DFT results

| compound | symmetry | theory | result |
|---|---|---|---|
| In4Pd5Pt4 | #2 | HSE06 | density of states within about 0.4 eV of the Fermi level 0.319 states/eV per atom |
| AcAuZn | #194 | r2SCAN | states at the Fermi level 0.67 per eV per atom |
| ScPSe2S2 | P-1 | r2SCAN+rVV10 | elastic constant (C44) 7.0 GPa; elastic constant (C55) 10.2 GPa; elastic constant (C66) 24.0 GPa; elastic constant (C14) 1.1 GPa; elastic constant (C15) -6.3 GPa; elastic constant (C16) -14.2 GPa |
| Ba3SeTe2 | #164 | r2SCAN | band gap's slope at 300 K -0.29 meV/K; band gap's zero point shift -75 meV; band gap's shift at 300 K -135 meV; band gap's change from 0 to 300 K -60 meV; mean electronic permittivity 5.20 |
| Ca4RhSb | #15 | r2SCAN | nearest neighbours (Ca–Rh) 2.88 Å; nearest neighbours (Ca–Sb) 3.26 Å |
| LaRh3PtB | P6/mmm | r2SCAN | resistivity times mean free path along worst axis 18.8 ×10⁻¹⁶ Ω m² |
| Fm-3m Cu(111) on Fm-3m SrS(100) | - | r2SCAN+rVV10 | shortest distance across 2.40 Å; interface dipole 2.38 eV |
| CeO4Rb5 | #65 | r2SCAN+rVV10 | interband ε2 (0.5 eV) 0.00; interband ε2 (0.75 eV) 5.7; interband ε2 (1 eV) 6.6; interband ε2 (1.25 eV) 2.0; interband ε2 (1.5 eV) 0.84; interband ε2 (2 eV) 0.24 |